Computed values

Compound; Symmetry; Theory; Result
beta-magnesium arsenide; -; WC; "volume of the unit cell 105.4 Å³; number of atoms in the cell 5"
barium tetratitanate (BaTi₄O₉); Pmmn; r2SCAN meta-GGA; "volume of the unit cell 350.1 Å³; number of atoms in the cell 28"
ordered Cd₀.₆Hg₀.₄Te; R3m; r2SCAN meta-GGA; volume of the conventional unit cell (hexagonal axes, 30 atoms) 1061 Å³
Ga₂Al₄P₃As₃; P3m1; DFT (PBEsol); unit cell volume (Z = 1) 258.3 Å³